Formula  Functional  Unscreened free-electron (Drude) plasma energy [eV]  Solar-weighted absorptance of an optically thick sample [%]  Visible light transmittance of a 10 nm film [%]  Absorptive part ε$_{2}$ of the interband dielectric function averaged from 800 to 2500 nm
cubic Mn$_{7}$PbO$_{12}$  r²SCAN+U  2.75  71  69  6.6